Simulation summary

According to r²SCAN, BaPbGeO4 (P212121) has a shear modulus of 27.9 GPa, a Young's modulus of 71.3 GPa, a Poisson ratio of 0.28, a density of 6.53 g/cm³, a hydrostatic bulk modulus of 49.7 GPa and a universal anisotropy index of 0.46.